Simulation summary

NaMnIn2Cl5 in Cmc2_1, no. 36 by r2SCAN+U+rVV10 → zz component of the Na electric-field-gradient tensor in its principal axis system 0.60 ×10²¹ V/m², η of the EFG at Na 0.36, absolute value of eQV_zz/h at the sodium nucleus 1.51 MHz, highest NQR transition frequency for Na 0.773 MHz, zz component of the Mn electric-field-gradient tensor in its principal axis system 1.87 ×10²¹ V/m², η of the EFG at Mn 0.59
Rb2MgTlSb2 in Ibam, no. 72 by r2SCAN+rVV10 → orbital-resolved DOS at EF for Tl 6s (eV⁻¹ per Tl atom) 0.20, orbital-resolved DOS at EF for Tl 6p (eV⁻¹ per Tl atom) 0.038, orbital-resolved DOS at EF for Sb 5s (eV⁻¹ per Sb atom) 0.004, orbital-resolved DOS at EF for Sb 5p (eV⁻¹ per Sb atom) 0.24
V2Au3P3 in P21/m by r2SCAN+rVV10 → enthalpy of formation -0.40 eV/atom
CaPd3V4O12 in R-3, no. 148 by r2SCAN+U → G 104 GPa, E-modulus 270 GPa, Poisson coefficient 0.30, theoretical density 6.15 g cm⁻³, modulus of hydrostatic compression 225 GPa, universal anisotropy 0.11
MnTe2 in P-3m1 by DFT (LDA) (remark: doubtful: it includes the strain energy of another functional's geometry) → enthalpy of formation -0.02 eV/atom; vs measured: MnTe2 (Pa-3): formation enthalpy -0.4339 eV/atom
ScHf2Zr3N6 in C2/m, no. 12 by DFT-r2SCAN → ωp 6.40 eV, rms electron group velocity at EF 8.22 ×10⁵ m/s, resistivity–mean free path product (ρλ) 10.4 ×10⁻¹⁶ Ω m², ωp,min 5.60 eV, maximum plasma frequency 6.89 eV, resistivity × MFP along the best axis 9.26 ×10⁻¹⁶ Ω m²
Sc6BiAs2S3 in C2/m by DFT-r2SCAN → incompressibility 88 GPa
RhBi2/diamond(001) by r2SCAN with HSE06 band edges (remark: this method failed its lab check) → electron Schottky barrier 4.30 eV, hole Schottky barrier 0.99 eV
AlN, (Ge_Al–Hf_Al) defect complex by DFT-r2SCAN → minimum energy found with respect to the nearest pair for charge +2 and defect–defect distance 4.37 Å -0.21 eV
Ti4Co2Pt3 in P-3m1 by DFT-r2SCAN → Curie temperature TC 98 K, MFA critical temperature Tc 114 K, Curie–Weiss temperature 114 K, magnon energy bandwidth 53 meV
ordered Sn0.5Ge0.5Se in Pmc2_1, no. 26 by r2SCAN and r2SCAN+rVV10 → total (electronic + ionic) dielectric constant 27.3
Sn4Pb in P-3m1, no. 164 by MACE-MPA-0 (machine-learned potential) → Hill shear modulus 6.20 GPa, E_Hill 17.73 GPa, c11 53.32 GPa, c12 39.77 GPa, c13 33.71 GPa, c33 63.70 GPa